We ran DFT (r2SCAN) on YCuZn₄ in Pmma, #51 and found that its wavelength of the dip in reflectivity is 560 nm and its dip reflectivity R_dip is 56 %.